Computed values

| Crystal | Space group | Method | Result |
|---|---|---|---|
| Ag4ScF7 | C2/m | r²SCAN | hole effective mass along b 3.3 m₀; hole band mass in a direction inclined at 2° to [001] 8.2 m₀; m* of holes at 2° from the normal to (100) 47 m₀ |
| In2TeS2 | I4_1md | r2SCAN+rVV10 | mh (∥ ab) 3.5 m₀; hole effective mass along the c axis 4.3 m₀ |
| Pu3InK4O12 | I4/mmm | r²SCAN | mh (∥ ab) 11 m₀; hole effective mass along the c axis 1.9 m₀ |
| Np2CaSrO8 | P2/c | r²SCAN | hole effective mass along b 7.1 m₀; hole effective mass along the c axis 9.2 m₀ |
| Ca2SrS3 | Immm | r²SCAN | hole effective mass along b 0.79 m₀; effective mass of holes in the a direction 0.97 m₀; hole effective mass along the c axis 0.98 m₀ |
| Ba3O2Cl2 | C2/m | r2SCAN+rVV10 | hole effective mass along b 1.6 m₀; effective mass of holes in the a direction 45 m₀ |
| RaH2 | P63/mmc | r²SCAN | mh (∥ ab) 0.49 m₀; hole effective mass along the c axis 1.6 m₀ |
| RaMg2As2O8 | R-3 | r²SCAN | mh (∥ ab) 3.1 m₀; hole effective mass along the c axis 3.0 m₀ |
| C2H5N5 | P2_1/c | r2SCAN+rVV10 | hole effective mass along b 3.6 m₀; hole effective mass mh* at 3° from [100] 14 m₀; hole effective mass at 3 degrees from the direction perpendicular to the ab plane 24 m₀ |
| P2TeO7 | P-1 | r²SCAN | effective hole mass 8° away from the [1−11] direction 1.6 m₀; m* of holes at 22° from the normal to (100) 6.8 m₀; effective hole mass 19° away from the [011] direction 16 m₀ |
| AgYSrCl6 | P-31c | r2SCAN+rVV10 | mh (∥ ab) 19 m₀; hole effective mass along the c axis 24 m₀ |
| C6H12F6O8S4Sr | C2/c | r2SCAN+rVV10 | hole band mass in a direction inclined at 2° to [001] 18 m₀ |
| UBa2LiTe5 | Cmc2_1 | r2SCAN+rVV10 | effective mass of holes in the a direction 1.0 m₀; hole effective mass along the c axis 1.4 m₀; hole effective mass along b 1.4 m₀ |
| RbErGeBr6 | P312 | r2SCAN+rVV10 | mh (∥ ab) 8.1 m₀; hole effective mass along the c axis 10 m₀ |
| Ga3O7P | R3m | r²SCAN | mh (∥ ab) 3.9 m₀; hole effective mass along the c axis 2.8 m₀ |
| CdHgLi2F6 | Cm | r²SCAN | mh* normal to the bc plane 2.5 m₀; hole effective mass along the c axis 28 m₀ |
| Pb2Hg2Rb3Cs | Pm | r²SCAN | effective hole mass 10° away from the [10−1] direction 0.73 m₀; hole effective mass along b 1.6 m₀; effective hole mass 12° away from the [101] direction 3.2 m₀ |
| V2Tb5O12 | P-1 | r2SCAN+U | effective mass of holes in the a direction 3.5 m₀ |
| C16H16N4O | P-1 | r2SCAN+rVV10 | hole effective mass along b 3.2 m₀ |
| NiLi2O3 | C2/m | r2SCAN+U | effective hole mass 3° away from the [101] direction 1.6 m₀; hole effective mass along b 2.6 m₀; effective hole mass 4° away from the [10−1] direction 6.4 m₀ |
| FeO (iron(II) oxide) | C2/c | r2SCAN+U | hole effective mass along b 5.8 m₀; hole band mass in a direction inclined at 10° to [001] 11 m₀; m* of holes at 10° from the normal to (100) 17 m₀ |
| GdRaF5 | C2/c | r²SCAN | effective hole mass 7° away from the [10−1] direction 8.4 m₀; effective hole mass 9° away from the [101] direction 18 m₀ |
| AgCSO3F3 | R-3 | r2SCAN+rVV10 | mh (∥ ab) 1.9 m₀ |
| SnMnCl4 | Pmn2_1 | r2SCAN+U+rVV10 | hole effective mass along the c axis 1.3 m₀; hole effective mass along b 6.6 m₀; effective mass of holes in the a direction 7.3 m₀ |
| NpHAt2 | R3m | r2SCAN+rVV10 | mh (∥ ab) 8.3 m₀; hole effective mass along the c axis 46 m₀ |
| VBeRbO4 | Pna2_1 | r²SCAN | effective mass of holes in the a direction 2.8 m₀; hole effective mass along the c axis 28 m₀ |
| MoTaBa2N5 | Cmc2_1 | r²SCAN | hole effective mass along the c axis 1.4 m₀; effective mass of holes in the a direction 1.8 m₀; hole effective mass along b 7.7 m₀ |
| C14H12BrF3O2 | P21 | r2SCAN+rVV10 | effective hole mass 2° away from the [101] direction 24 m₀; hole effective mass along b 26 m₀ |
| AgCu5Cl12 | P-1 | r2SCAN+rVV10 | effective hole mass 6° away from the [110] direction 0.75 m₀; hole effective mass mh* at 22° from [100] 3.1 m₀ |
| Tm3PrS6 | P2_1/m | r²SCAN | effective hole mass 3° away from the [10−1] direction 0.35 m₀; hole effective mass along b 1.4 m₀; effective hole mass 5° away from the [101] direction 1.9 m₀ |
| OsRuSrO6 | P312 | r²SCAN | mh (∥ ab) 0.68 m₀; hole effective mass along the c axis 2.3 m₀ |
| SnPbK2Br6 | R3 | r2SCAN+rVV10 | mh (∥ ab) 0.38 m₀; hole effective mass along the c axis 0.44 m₀ |